DFT results

Q: What does r²SCAN give for BaCu2P2 in I4/mmm (remark: metallic, and in good metals electrons carry most of the heat)?
A: The electronic thermal conductivity κe at 300 K estimated using the Wiedemann-Franz law is 28 W m-1 K-1, the bulk-to-shear modulus ratio is 1.90, the compressional wave velocity is 4.66 km s⁻¹, the vt is 2.59 km s⁻¹, the average sound velocity is 2.88 km s⁻¹, the Debye temp. is 320 K and the minimal lattice thermal conductivity (k_min) is 0.76 W m-1 K-1.

Q: What does r²SCAN give for orthorhombic La2Mg4RuAg in Amm2 (remark: metallic, and in good metals electrons carry most of the heat)?
A: The electronic thermal conductivity κe at 300 K estimated using the Wiedemann-Franz law is 13 W m-1 K-1, the bulk-to-shear modulus ratio is 2.08, the compressional wave velocity is 3.95 km s⁻¹, the vt is 2.14 km s⁻¹, the average sound velocity is 2.38 km s⁻¹, the Debye temp. is 245 K and the minimal lattice thermal conductivity (k_min) is 0.54 W m-1 K-1.

Task: estimate the r²SCAN result for HfTa2NbC4 in P2/m (remark: metallic, and in good metals electrons carry most of the heat).
Answer: electronic thermal conductivity κe at 300 K estimated using the Wiedemann-Franz law 29 W m-1 K-1, bulk-to-shear modulus ratio 1.39, compressional wave velocity 6.99 km s⁻¹, vt 4.23 km s⁻¹, average sound velocity 4.68 km s⁻¹, Debye temp. 618 K and minimal lattice thermal conductivity (k_min) 1.7 W m-1 K-1

Task: estimate the r²SCAN result for tetragonal BaAuSi3 in I4mm (remark: metallic, and in good metals electrons carry most of the heat).
Answer: electronic thermal conductivity κe at 300 K estimated using the Wiedemann-Franz law 39 W m-1 K-1, bulk-to-shear modulus ratio 1.49, compressional wave velocity 4.76 km s⁻¹, vt 2.84 km s⁻¹, average sound velocity 3.14 km s⁻¹, Debye temp. 341 K and minimal lattice thermal conductivity (k_min) 0.77 W m-1 K-1

Q: What does r²SCAN give for orthorhombic Fe3Al in Immm (remark: metallic, and in good metals electrons carry most of the heat)?
A: The electronic contribution to the thermal conductivity (WF law, PBEsol, 300 K) is 29 W m-1 K-1, the bulk-to-shear modulus ratio is 2.39, the compressional wave velocity is 6.09 km s⁻¹, the vt is 3.16 km s⁻¹, the average sound velocity is 3.53 km s⁻¹, the Debye temp. is 457 K and the minimal lattice thermal conductivity (k_min) is 1.3 W m-1 K-1.

Task: estimate the r²SCAN result for orthorhombic Ti2NbIr in Ama2 (remark: metallic, and in good metals electrons carry most of the heat).
Answer: electronic thermal conductivity κe at 300 K estimated using the Wiedemann-Franz law 8.5 W m-1 K-1, bulk-to-shear modulus ratio 2.70, compressional wave velocity 5.47 km s⁻¹, vt 2.72 km s⁻¹, average sound velocity 3.06 km s⁻¹, Debye temp. 361 K and minimal lattice thermal conductivity (k_min) 0.95 W m-1 K-1

Q: What does HSE give for tetragonal Pd5AgTe in P4/mmm (remark: without scattering by electrons; metallic, and in good metals electrons carry most of the heat; the lattice part leaves out scattering by electrons, so may be too high)?
A: The r²SCAN Wiedemann-Franz electronic thermal conductivity κel at 300 K is 77.00 W m-1 K-1, the phonon thermal conductivity along a at 300 K from the BTE with HSE06 force constants is 2.44 W m-1 K-1, the HSE06 phonon thermal conductivity in the b direction at 300 K from Boltzmann transport theory is 2.44 W m-1 K-1, the BTE-predicted c-direction phonon thermal conductivity κph at 300 K in HSE06 is 2.84 W m-1 K-1, the average isotopically pure lattice thermal conductivity at 300 K (BTE, HSE06) is 2.59 W m-1 K-1 and the largest principal value of the lattice thermal conductivity tensor at 300 K (HSE06, phonon BTE) is 2.84 W m-1 K-1.

Task: estimate the r2SCAN+rVV10 result for tetragonal CaLa2InN in P4/mmm (remark: metallic, and in good metals electrons carry most of the heat).
Answer: electronic contribution to the thermal conductivity (WF law, PBEsol, 300 K) 9.4 W m-1 K-1, bulk-to-shear modulus ratio 1.45, compressional wave velocity 4.74 km s⁻¹, vt 2.84 km s⁻¹, average sound velocity 3.14 km s⁻¹, Debye temp. 316 K and minimal lattice thermal conductivity (k_min) 0.66 W m-1 K-1

Q: What does r²SCAN give for hexagonal Zr4InSnN2 in P-6m2 (remark: metallic, and in good metals electrons carry most of the heat)?
A: The electronic thermal conductivity κe at 300 K estimated using the Wiedemann-Franz law is 24 W m-1 K-1, the bulk-to-shear modulus ratio is 1.78, the compressional wave velocity is 5.83 km s⁻¹, the vt is 3.30 km s⁻¹, the average sound velocity is 3.67 km s⁻¹, the Debye temp. is 422 K and the minimal lattice thermal conductivity (k_min) is 1.0 W m-1 K-1.

Task: estimate the r²SCAN result for Rh4CuAl5 in P4/mmm (remark: metallic, and in good metals electrons carry most of the heat).
Answer: electronic thermal conductivity κe at 300 K estimated using the Wiedemann-Franz law 130 W m-1 K-1, bulk-to-shear modulus ratio 1.82, compressional wave velocity 6.65 km s⁻¹, vt 3.74 km s⁻¹, average sound velocity 4.17 km s⁻¹, Debye temp. 525 K and minimal lattice thermal conductivity (k_min) 1.4 W m-1 K-1

Q: What does r²SCAN give for hexagonal Cu6ZnAl in P-6m2 (remark: metallic, and in good metals electrons carry most of the heat)?
A: The electronic thermal conductivity κe at 300 K estimated using the Wiedemann-Franz law is 180 W m-1 K-1, the bulk-to-shear modulus ratio is 2.76, the compressional wave velocity is 5.22 km s⁻¹, the vt is 2.58 km s⁻¹, the average sound velocity is 2.90 km s⁻¹, the Debye temp. is 377 K and the minimal lattice thermal conductivity (k_min) is 1.1 W m-1 K-1.

Q: What does r²SCAN give for tetragonal LaAuAl3 in I4mm (remark: metallic, and in good metals electrons carry most of the heat)?
A: The electronic thermal conductivity κe at 300 K estimated using the Wiedemann-Franz law is 50 W m-1 K-1, the bulk-to-shear modulus ratio is 1.71, the compressional wave velocity is 4.96 km s⁻¹, the vt is 2.84 km s⁻¹, the average sound velocity is 3.16 km s⁻¹, the Debye temp. is 342 K and the minimal lattice thermal conductivity (k_min) is 0.78 W m-1 K-1.

Task: estimate the r²SCAN result for CaF2-type PtAl2 (at 300 kelvin) (remark: metallic, and in good metals electrons carry most of the heat; the lattice part leaves out scattering by electrons, so may be too high).
Answer: electronic thermal conductivity κe at 300 K estimated using the Wiedemann-Franz law 110 W m-1 K-1, lattice thermal conductivity (kL) 23 W m-1 K-1, monoisotopic lattice thermal conductivity 23 W m-1 K-1, phonon thermal conductivity κph in grains of size 100 nm 13 W m-1 K-1, lattice thermal diffusivity 10 mm²/s, CV/V 2.19 MJ/(m³ K) and heat-capacity-weighted anharmonic linewidth (% of frequency) 0.65

Task: estimate the r²SCAN result for rhombohedral Ti3Ni4Zn in R-3m (remark: metallic, and in good metals electrons carry most of the heat).
Answer: electronic thermal conductivity κe at 300 K estimated using the Wiedemann-Franz law 7.2 W m-1 K-1, bulk-to-shear modulus ratio 3.14, compressional wave velocity 5.84 km s⁻¹, vt 2.76 km s⁻¹, average sound velocity 3.11 km s⁻¹, Debye temp. 394 K and minimal lattice thermal conductivity (k_min) 1.1 W m-1 K-1

Q: What does r²SCAN give for pyrite-type SiP2 in Pa-3 (remark: metallic, and in good metals electrons carry most of the heat)?
A: The electronic thermal conductivity κe at 300 K estimated using the Wiedemann-Franz law is 34 W m-1 K-1, the bulk-to-shear modulus ratio is 1.35, the compressional wave velocity is 8.65 km s⁻¹, the vt is 5.29 km s⁻¹, the average sound velocity is 5.84 km s⁻¹, the Debye temp. is 695 K and the minimal lattice thermal conductivity (k_min) is 1.7 W m-1 K-1.